- cubic Ba2ZrTiO6 (Fm-3m): the Wannier-Mott model (on r2SCAN's masses and permittivity) exciton binding energy Eb (Wannier–Mott model) 0.222 eV, Wannier-Mott exciton radius 6.3 Å
- orthorhombic CsCu2Br3 (Cmcm): r²SCAN crystal density 4.71 g/cm3, energy above the convex hull of competing phases -17 meV per atom, cohesive energy (E_coh) 3.02 eV per atom
- A15 Nb3Ga (Pm-3n): r²SCAN formation energy per atom -0.23 eV per atom
- tetragonal Dy2Rh2CdBi2 (P-4m2): PBEsol crystal density 11.46 g/cm3, N(EF) 0.27 per eV per atom